Simulation summary

## strontium carbonate (SrCO₃) (space group R3m), -1% uniaxial strain along [1-100]
PBEsol+D3(BJ) results
lowest optical phonon at the zone centre (negative if imaginary): 186.2 cm⁻¹

## C₆H₁₀Cl₂N₂O (space group P1̄)
r²SCAN+rVV10 results
energy above hull: 164 meV/atom
cohesive energy: 4.42 eV/atom
density: 1.61 g/cm³